DFT results

orthorhombic BaSr2Ag4 (Immm), Ag vacancy diffusion, path: the easiest that leads in all three directions by r2SCAN on a learned potential's paths → migration barrier Em for 3D percolation 1.60 eV
Si0.66Al0.34O1.544N0.191 glass by r2SCAN+rVV10 (remark: a learned potential made the glass; this method failed its lab check; its conductivities tend to be low) → thermal conductivity at 300 K from Allen-Feldman theory 0.984 W/m·K, thermal diffusivity D at T = 300 K 0.516 mm²/s
rhombohedral La4N2O (R-3m) by MACE-MPA-0 (machine-learned potential) → elastic stiffness coefficient c11 144.2 GPa, elastic stiffness coefficient c12 54.37 GPa, elastic stiffness coefficient c13 41.28 GPa, elastic stiffness coefficient c33 114.7 GPa, elastic stiffness coefficient c44 -7.66 GPa
orthorhombic TaWB (Cmcm) by r2SCAN → enthalpy of formation -0.6 eV atom⁻¹
wurtzite gallium nitride (P63mc), (B_Ga + As_N) complex by r2SCAN (remark: As_N–B_Ga(+4) may not be converged) → metastable (4+/3+) thermodynamic transition level above the valence band edge -0.14 eV
ZnAlAsSe (R3m), F on Se's site by r2SCAN with HSE06 band edges → zero-phonon transition energy for hole capture by the q = -1 defect 1.24 eV, structural relaxation energy after a defect of charge -1 captures a hole 0.53 eV, average vibrational quantum for hole capture by a center of charge -1 21 meV, lower bound on the Huang–Rhys factor S for hole capture in charge state -1 24.9, classical activation energy for non-radiative capture of a hole by the defect with charge -1 0.24 eV, peak emission energy Eem for hole capture at charge -1 (if radiative) 0.71 eV
MgIn on O-terminated diamond(001) by r2SCAN with HSE06 band edges (remark: this method failed its lab check) → electron barrier height 4.33 eV, hole barrier height 0.97 eV
cubic OsBe4Si (F-43m) by r2SCAN → mean net atomic charge of Os from Bader analysis -4.87 e, mean net atomic charge of Be from Bader analysis 1.54 e, mean net atomic charge of Si from Bader analysis 0.18 e
TlPb2PuCl8 (P2/m) by r2SCAN+U → magnetization M 0.4 μB per atom
TaN (10-11) (P-62m)/tetragonal Si3Ge (112) [diamond structure (110)] junction by r2SCAN+rVV10 → minimum atom–atom distance between film and substrate 1.77 angstrom, interfacial dipole energy -0.68 eV
monoclinic V2FePt8 (C2/m) by r2SCAN → ħω_p 3.22 eV, root-mean-square Fermi velocity 2.70 ×10⁵ m/s, product of electrical resistivity ρ and carrier mean free path λ 14.3 ×10⁻¹⁶ Ω m², minimum plasma energy ħω_p 2.69 eV, Drude plasma energy (maximum over directions) 3.59 eV, ρλ along the most favorable axis 11.4 ×10⁻¹⁶ Ω m²
cubic KOsO3 by SG4 → calculated bandgap energy 0.0 eV
tetragonal BaMg4Sn2 (P42/mnm) by r2SCAN → absorption cross section per particle volume (C_abs/V) for a small sphere immersed in water, 400 to 700 nm 14 μm²/μm³, absorption cross section per particle volume (C_abs/V) for a small sphere immersed in water, 700 to 1350 nm 4.5 μm²/μm³
monoclinic Nd5As4O12Cl3 (P2/c) by r2SCAN (remark: 4f levels left out) → calculated minimum vertical gap between the valence and conduction bands 4.26 eV
Mg2UNb3N6 (C2/m) by r2SCAN → magnetization M 0.0 μB per atom
Hf2ZrPt4Sb4 (I-42m), Se on Sb's site, site 4c at 0 0.5 0, in the growth that favours it most by r2SCAN with HSE06 band edges (remark: further charges may be stable) → E_f(q = +1, EF = E_VBM) 1.06 eV, E_f(q = 0, EF = E_VBM) 2.24 eV